{"compound": "GeP4S7", "space_group": "P-3m1, no. 164", "method": "r²SCAN+rVV10", "unit cell volume (Z = 1) [Å³]": 218.3}
{"compound": "Mg3Pt2In2", "space_group": "R-3m, no. 166", "method": "r²SCAN+rVV10", "unit cell volume (hexagonal axes, Z = 3) [Å³]": 398.1}
{"compound": "MgHfO3", "space_group": "P4mm, no. 99", "method": "MACE-MPA-0 (machine-learned potential)", "remark": "doubtful: it relaxed to a cell whose proportions differ from the given one's by over 8%", "unit cell volume [Å³]": 74.08, "number of formula units Z": 1}
{"compound": "Sn2HfGeN4", "space_group": "Cm, no. 8", "method": "PET-MAD-S 1.6+D3(BJ) (machine-learned potential)", "unit cell volume (Z = 2) [Å³]": 241.7, "volume per atom [Å³]": 15.11}
{"compound": "PtNiCu2", "space_group": "P4/mmm, no. 123", "method": "DFT (r2SCAN)", "unit cell volume [Å³]": 48.96, "number of formula units Z": 1, "volume per atom [Å³]": 12.24}
{"compound": "LiBaSrO6I", "space_group": "R3, no. 146", "method": "MACE-MPA-0 (machine-learned potential)", "unit cell volume (hexagonal axes) [Å³]": 409.3, "number of formula units Z": 3}
{"compound": "Sr3Ir8Ge7Si", "space_group": "P4mm, no. 99", "method": "DFT (r2SCAN)", "unit cell volume [Å³]": 368.6, "number of formula units Z": 1}
{"compound": "HfGeSi2O8", "space_group": "C2", "method": "MACE-MPA-0+D3(BJ) (machine-learned potential)", "unit cell volume [Å³]": 383.6, "number of atoms in the cell": 24}
{"compound": "La4PaCoRu", "space_group": "Cc, no. 9", "method": "DFT (r2SCAN)", "unit cell volume (Z = 4) [Å³]": 789.9}
{"compound": "orthorhombic LaFeO3", "space_group": "Pnma, no. 62", "method": "DFT (r2SCAN)", "unit cell volume (Z = 4) [Å³]": 242.8}
{"compound": "Ni3AuSn2Sb", "space_group": "Cm, no. 8", "method": "MACE-MPA-0 (machine-learned potential)", "unit cell volume (Z = 2) [Å³]": 248.9, "volume per atom [Å³]": 17.78}
{"compound": "Ti2Fe12Ni9Si6", "space_group": "Fm-3m, no. 225", "method": "DFT (PBE)", "unit cell volume (116 atoms) [Å³]": 1401}
{"compound": "WMo2", "space_group": "P-3m1, no. 164", "method": "DFT (PBEsol)", "unit cell volume [Å³]": 46.46, "number of formula units Z": 1, "volume per atom [Å³]": 15.49}
{"compound": "CsOsF6", "space_group": "R-3m, no. 166", "method": "SevenNet-l3i5 (machine-learned potential)", "unit cell volume (hexagonal axes) [Å³]": 460.2, "number of formula units Z": 3}
{"compound": "TlLaCdSe3", "space_group": "Cmcm, no. 63", "method": "DFT (r2SCAN)", "unit cell volume (Z = 4) [Å³]": 740.2}
{"compound": "Mg5S3Te2", "space_group": "I-4m2", "method": "DFT (PBE)", "unit cell volume [Å³]": 541.6, "number of formula units Z": 2}
{"compound": "Pb4MgSe2Te3", "space_group": "R3m, no. 160", "method": "MACE-MPA-0 (machine-learned potential)", "unit cell volume (hexagonal axes, 30 atoms) [Å³]": 943.2}
{"compound": "Ag2GeTeO6", "space_group": "R3, no. 146", "method": "hybrid DFT (HSE06)", "unit cell volume (hexagonal axes, Z = 3) [Å³]": 390.1}
{"compound": "Y2O3", "space_group": "P42/mcm, no. 132", "method": "DFT-LDA", "unit cell volume (10 atoms) [Å³]": 150.9}
{"compound": "YScCSe", "space_group": "P-3m1, no. 164", "method": "AM05", "unit cell volume [Å³]": 142.2, "number of formula units Z": 2, "volume per atom [Å³]": 17.77}
{"compound": "PbAl2TiO6", "space_group": "P4/mmm, no. 123", "method": "DFT (PBEsol)", "unit cell volume (Z = 1) [Å³]": 100.1}
{"compound": "LaSc2N3", "space_group": "P-3m1, no. 164", "method": "PET-OMAD-S (machine-learned potential)", "unit cell volume (6 atoms) [Å³]": 79.14}
{"compound": "Zr2AsTe", "space_group": "P63/mmc, no. 194", "method": "DFT (r2SCAN)", "unit cell volume (Z = 2) [Å³]": 181.8}
{"compound": "Ta4Os", "space_group": "I4/m, no. 87", "method": "DFT (r2SCAN)", "unit cell volume (10 atoms) [Å³]": 170.7}